Computed values

* Na2LiVS4 in No. 31: r2SCAN meta-GGA energy above the convex hull 33 meV per atom, cohesive energy 3.75 eV atom⁻¹, density ρ 2.14 g/cc